Computed values

## orthorhombic In2Rb3Sb2 in #71
r2SCAN+rVV10 results
unit cell volume (Z = 2): 568.3 Å³

## Ti5WCo4 in P4/mmm
r2SCAN+rVV10 results
unit cell volume (Z = 1): 133.9 Å³

## ThCr2Si2-type As2BaRu2
SevenNet-l3i5 (machine-learned potential) results
unit cell volume: 219.1 Å³
number of formula units Z: 2

## hexagonal GeLuPd in #186
DFT-PBEsol results
volume of the conventional unit cell: 109.8 Å³
number of formula units Z: 2